LiBeP [P6<sub>3</sub>/mmc, no. 194]
functional: PET-OMat-S (machine-learned potential)
conventional cell volume: 84.44 Å³
number of atoms in the cell: 6
volume per atom: 14.07 Å³

In<sub>2</sub>Te [C2/m, no. 12]
functional: PET-MAD-S 1.6 (machine-learned potential)
remark: doubtful
conventional cell volume (Z = 4): 367.0 Å³

LaAg<sub>2</sub>Pt<sub>3</sub> [Cmmm, no. 65]
functional: HSEsol
conventional cell volume (Z = 2): 228.3 Å³

Fr<sub>2</sub>K<sub>2</sub>OI<sub>2</sub> [I4/mmm, no. 139]
functional: PET-MAD-S 1.6 (machine-learned potential)
conventional cell volume (14 atoms): 605.8 Å³

Ge<sub>2</sub>BiSbTeSe<sub>4</sub> [Cm, no. 8]
functional: PBEsol
conventional cell volume (18 atoms): 478.0 Å³
volume per atom: 26.56 Å³

In<sub>2</sub>SeS [P-6m2, no. 187]
functional: r2SCAN+rVV10
conventional cell volume: 224.2 Å³
number of formula units Z: 2

Ni<sub>2</sub>Cr<sub>2</sub>S<sub>5</sub> [C2/m, no. 12]
functional: r2SCAN
conventional cell volume: 291.8 Å³
number of atoms in the cell: 18
volume per atom: 16.21 Å³

LaAl<sub>2</sub>Ga<sub>2</sub> [P-3m1, no. 164]
functional: r2SCAN
conventional cell volume: 114.4 Å³
number of atoms in the cell: 5

Bi<sub>7</sub>InV<sub>24</sub>O<sub>72</sub> [C2, no. 5]
functional: r2SCAN
conventional cell volume: 3151 Å³
number of formula units Z: 2

Al<sub>3</sub>BAs<sub>3</sub>P [Cm, no. 8]
functional: PBEsol
conventional cell volume: 316.4 Å³
number of atoms in the cell: 16
volume per atom: 19.78 Å³

Rh3Pt4Cu2 [P-3m1]
functional: PBEsol
conventional cell volume: 124.3 Å³
number of atoms in the cell: 9

La<sub>2</sub>AuGe [Fm-3m, no. 225]
functional: LDA
conventional cell volume: 400.4 Å³
number of atoms in the cell: 16

Ga<sub>2</sub>Al<sub>6</sub>P<sub>6</sub>BiSb [Cm, no. 8]
functional: PET-OMAD-S (machine-learned potential)
conventional cell volume (Z = 2): 718.9 Å³

CuPt-type In<sub>0.5</sub>Ga<sub>0.5</sub>P
functional: PBE
conventional cell volume (hexagonal axes, 12 atoms): 285.6 Å³

Pb<sub>2</sub>BiTe<sub>4</sub> [R-3m, no. 166]
functional: r2SCAN+rVV10
conventional cell volume (hexagonal axes): 1483 Å³
number of formula units Z: 6

B<sub>2</sub>NP [P-6m2, no. 187]
functional: rVV10
conventional cell volume: 50.83 Å³
number of atoms in the cell: 4

Ga<sub>2</sub>Al<sub>2</sub>NSb<sub>3</sub> [Pm, no. 6]
functional: PBEsol
conventional cell volume: 188.8 Å³
number of atoms in the cell: 8

BiSbTe<sub>3</sub> [R3m, no. 160]
functional: LDA
conventional cell volume (hexagonal axes, 15 atoms): 470.3 Å³

Ni5Cu2SiB2 [P4/mbm]
functional: r2SCAN
conventional cell volume (Z = 2): 197.0 Å³
volume per atom: 9.850 Å³

C3 Re2 Th1 [Cmmm]
functional: r2SCAN
conventional cell volume: 170.3 Å³
number of formula units Z: 2

ZrNi2Cd3 [P6/mmm]
functional: vdW-DF2
conventional cell volume: 120.0 Å³
number of formula units Z: 1

zincblende GaN [F-43m, no. 216]
functional: WC
conventional cell volume: 94.61 Å³
number of formula units Z: 4

MgHf<sub>2</sub>C [P6<sub>3</sub>/mmc, no. 194]
functional: r2SCAN
conventional cell volume: 145.4 Å³
number of atoms in the cell: 8

TiTa<sub>2</sub>NbO<sub>8</sub> [Immm, no. 71]
functional: PBEsol
conventional cell volume: 273.6 Å³
number of atoms in the cell: 24

CdSiBi<sub>2</sub> [P3m1, no. 156]
functional: MACE-MPA-0 (machine-learned potential)
conventional cell volume: 142.4 Å³
number of formula units Z: 1

Ba<sub>2</sub>La<sub>2</sub>Rh<sub>7</sub> [P-3m1, no. 164]
functional: PBE
conventional cell volume (Z = 1): 248.1 Å³

CsPdPb [F-43m]
functional: r2SCAN
conventional cell volume (Z = 16): 1869 Å³

CsGaTe<sub>2</sub> [Ama2, no. 40]
functional: HSE06
conventional cell volume (Z = 4): 773.3 Å³

VIrNi [P6<sub>3</sub>/mmc, no. 194]
functional: HSE06
conventional cell volume: 74.06 Å³
number of atoms in the cell: 6

Ca3Ir8Ge4As4 [P4/mmm]
functional: PBEsol
conventional cell volume (Z = 1): 354.2 Å³
volume per atom: 18.64 Å³

MgGa2Te4 [R-3m]
functional: r2SCAN+rVV10
conventional cell volume (hexagonal axes): 644.7 Å³
number of atoms in the cell: 21

Ca<sub>2</sub>Cu<sub>3</sub> [P-3m1, no. 164]
functional: PBEsol
conventional cell volume (5 atoms): 114.5 Å³